When HfTaGaC (No. 164) (biaxially strained by +1% in the (11-20) plane, cell otherwise fixed) is calculated with OFR2, the electronic density of states near the Fermi level (within about 0.2 eV) is 0.290 states/eV per atom. We ran r2SCAN+U on LaMnCrO6 (No. 163) and found that its dE_g/dP is -2.1 meV/GPa, its calculated dE_g/d ln V is 0.31 eV, its calculated slope of the minimum direct gap vs. ln(V/V0) is -0.79 eV, its relative change in magnetic moment per unit volumetric strain, (dM/M)/(dV/V) is 0.54 and its hydrostatic bulk modulus is 150 GPa. We ran r2SCAN+U on BaGa2UBr8 (P2/m) and found that its mh* at 12° from [10−1] is 1.2 m₀, its mh* at 11° from [101] is 3.3 m₀ and its hole mass along the b-axis is 6.8 m₀. When Si0.71875Ge0.28125/Si0.90625Ge0.09375 on Si(001) is calculated with HSE06 with spin–orbit coupling, the conduction band offset Ec(Si0.90625Ge0.09375) − Ec(Si0.71875Ge0.28125) is -0.064 eV, the valence band offset Ev(Si0.71875Ge0.28125) − Ev(Si0.90625Ge0.09375) is 0.195 eV, the calculated Eg(Si0.71875Ge0.28125) is 0.915 eV and the calculated Eg(Si0.90625Ge0.09375) is 1.046 eV.